First-principles data

| compound | symmetry | case | theory | remark | result |
|---|---|---|---|---|---|
| Am2Pd2Zn | Immm, no. 71 | - | r2SCAN meta-GGA | - | formation energy -0.64 eV/atom |
| Y6GeC2Se3 | C2/m | - | r2SCAN meta-GGA | - | ε″ (interband, 0.5 eV) 9.0; ε″ (interband, 0.75 eV) 7.4; ε″ (interband, 1 eV) 8.1; ε″ (interband, 1.25 eV) 8.1; ε″ (interband, 1.5 eV) 8.3; ε″ (interband, 2 eV) 8.5 |
| antifluorite K2PtCl6 | Fm-3m, no. 225 | - | r²SCAN and r²SCAN+rVV10 | has imaginary modes | ε(0) 6.6 |
| RhGaAl2 | Cmcm, no. 63 | - | r2SCAN meta-GGA | - | single-crystal elastic constant C11 119 GPa; single-crystal elastic constant C12 103 GPa; single-crystal elastic constant C13 95.5 GPa; single-crystal elastic constant C22 291 GPa; single-crystal elastic constant C23 94.0 GPa; single-crystal elastic constant C33 199 GPa |
| Ba2In2Bi5 | P4/mmm, no. 123 | - | r²SCAN+rVV10 | - | plasma frequency 4.47 eV; RMS Fermi velocity 6.37 ×10⁵ m/s; λ × ρ0 17.8 ×10⁻¹⁶ Ω m²; lowest plasma frequency ωp 3.30 eV; largest intraband plasma frequency 4.96 eV; resistivity–mean free path product along the best axis 15.5 ×10⁻¹⁶ Ω m² |
| MgFe2O4 | Imma | (001) surface, ending in half a plane of Fe2O4 over Fe, from the bulk band edges | r²SCAN+U | - | surface ionisation energy 7.80 eV |
| 6H-ZnS | P6_3mc, no. 186 | point defect Zn_S, Wyckoff position 2b at (1/3, 2/3, 0.96) | r²SCAN with HSE06 band edges | further charges may be stable | photoluminescence linewidth at 300 K for recombination of a valence-band hole with the defect in charge state +1 0.42 eV |
| PCl3 | P6_3, no. 173 | at a pressure of 1.5 GPa | PET-MAD-S 1.6+D3(BJ) (machine-learned potential) | - | mean atomic volume 25.6 Å³/atom |